DFT (r2SCAN) run on Hf2 O8 Sn1 Ti1 (Cmm2) finished: softest optical mode frequency at q = 0 (negative if unstable) = 91.79 cm⁻¹
DFT (PBEsol) run on Ga1 In3 N5 Y1 (R3m) finished: softest optical mode frequency at q = 0 (negative if unstable) = 39.06 cm⁻¹
MACE-MPA-0 (machine-learned potential) run on Cd3Nb2O8 (C2/m) finished: softest optical mode frequency at q = 0 (negative if unstable) = 46.30 cm⁻¹
MACE-MPA-0 (machine-learned potential) run on Ge1 O6 Pb1 Sc2 (R3), on the lattice of PbSc2SnO6 finished: softest optical mode frequency at q = 0 (negative if unstable) = 59.44 cm⁻¹
hybrid DFT (HSE06) run on Ag1 Pd2 Zr1 (I4/mmm) finished: softest optical mode frequency at q = 0 (negative if unstable) = 130.8 cm⁻¹
DFT (PBEsol) run on Al1 Mn1 Ru1 (P4/nmm) finished: softest optical mode frequency at q = 0 (negative if unstable) = 142.0 cm⁻¹
hybrid DFT (HSE06) run on L12 TiNi₃ (Pm3̄m) finished: softest optical mode frequency at q = 0 (negative if unstable) = 185.7 cm⁻¹
hybrid DFT (HSE06) run on Ge1 Pb3 Sn2 (P3m1) finished: softest optical mode frequency at q = 0 (negative if unstable) = 23.95 cm⁻¹
DFT (PBEsol) run on B1 O6 Ru1 Sr2 (Fm3̄m) (remark: not the ground state; doubtful) finished: softest optical mode frequency at q = 0 (negative if unstable) = -558.1 cm⁻¹
DFT (r2SCAN) run on Fr2 I2 K2 O1 (I4/mmm) finished: softest optical mode frequency at q = 0 (negative if unstable) = 26.71 cm⁻¹, direction-averaged optical dielectric constant = 3.004, zero-frequency electronic refractive index (directional average) = 1.733
rVV10 run on Ge2 S3 Se1 (Pm), +2% biaxial strain in the (100) plane, other dimensions held finished: softest optical mode frequency at q = 0 (negative if unstable) = 82.27 cm⁻¹
DFT (r2SCAN) run on Ag2 Pb1 S4 Zn1 (I4̄) finished: softest optical mode frequency at q = 0 (negative if unstable) = 30.83 cm⁻¹
r²SCAN+D3(BJ) run on Cs1 O8 Rb1 S2 Sr1 (R3m), on the lattice of CsRbSrSe2O8 finished: softest optical mode frequency at q = 0 (negative if unstable) = -52.01 cm⁻¹, direction-averaged optical dielectric constant = 2.455, zero-frequency electronic refractive index (directional average) = 1.567, ne − no = -0.016
MEAM (force field) run on Ni6FeCo5 (Immm) finished: softest optical mode frequency at q = 0 (negative if unstable) = -110.4 cm⁻¹
MACE-MPA-0 (machine-learned potential) run on Cd1 Ga1 Zr4 (I422), +1% uniaxial strain along [110] finished: softest optical mode frequency at q = 0 (negative if unstable) = 50.15 cm⁻¹
DFT (r2SCAN) run on LaOBr (P4/nmm), at 1 GPa finished: softest optical mode frequency at q = 0 (negative if unstable) = 94.78 cm⁻¹